When KThF5 (P212121, no. 19) is calculated with r²SCAN, the cell volume V (Z = 4) is 408.8 Å³.
We ran r²SCAN on Sc2InN3 (I4/mmm, no. 139) and found that its volume of the conventional unit cell (Z = 2) is 141.9 Å³.